Simulation summary

| Formula | Space group | Functional | Result |
|---|---|---|---|
| cubic ordered InSb0.75P0.25 | #215 | PET-OMAD-S (machine-learned potential) | mean linear expansion coefficient α at room temperature 5.815 10⁻⁶/K; average Grüneisen parameter at room temperature 0.662; heat capacity at room temperature under constant pressure 47.90 J/(mol K); standard entropy at 298.15 K 83.70 J/(mol K) |
| orthorhombic yttrium oxyhydroxide (YO(OH)) | #31 | PBEsol, harmonic | edge ratio ν_high/ν_low of the lowest-frequency vibrational band gap calculated with PBEsol (1 if no gap opens) 1.2; PBEsol zero-point energy 117.5 meV/atom; vibrational contribution to the entropy at T = 298 K from DFT-PBEsol 68.8 J/(mol K) |